First-principles data

[PET-OMat-S (machine-learned potential)] Ta₄Co₃Ir₃Al₆ (Fmm2): volume of the unit cell (64 atoms) = 937.6 Å³, volume per atom = 14.65 Å³
[DFT-r2SCAN] U₂Cu₄P₅ (I4/mmm) (remark: doubtful): volume of the unit cell = 348.7 Å³, number of atoms in the cell = 22, volume per atom = 15.85 Å³
[DFT-r2SCAN] PbGeF₈ (P4₂/m): volume of the unit cell (20 atoms) = 331.2 Å³
[SG4] GaGeSb (R3̄m): volume of the unit cell (hexagonal axes) = 477.3 Å³, number of formula units Z = 6
[DFT-PBEsol] Yb₄Bi₂O (I4/mmm): volume of the unit cell (14 atoms) = 338.8 Å³
[DFT-r2SCAN] BaSrCmNbO₆ (P1̄): volume of the unit cell = 303.8 Å³, number of atoms in the cell = 20
[AM05] AuSbAsCl (R3m): volume of the unit cell (hexagonal axes) = 285.9 Å³, number of atoms in the cell = 12
[r²SCAN+rVV10] D022-ScAl₃ (I4/mmm): volume of the unit cell = 139.9 Å³, number of formula units Z = 2
[DFT-r2SCAN] La₃Zn₂Al (P4/mmm): volume of the unit cell = 161.2 Å³, number of atoms in the cell = 6, volume per atom = 26.86 Å³
[PET-OMAD-S+D3(BJ) (machine-learned potential)] ordered Cd₀.₅Zn₀.₅S₀.₇₅Te₀.₂₅ (R3m): volume of the unit cell (hexagonal axes) = 553.7 Å³, number of atoms in the cell = 24, volume per atom = 23.07 Å³
[DFT-PBEsol] Cs2NaMnH6 (P-3m1): volume of the unit cell (Z = 1) = 184.7 Å³, volume per atom = 18.47 Å³
[DFT-r2SCAN] Pt₂CdSi (Pmmn): volume of the unit cell = 140.3 Å³, number of atoms in the cell = 8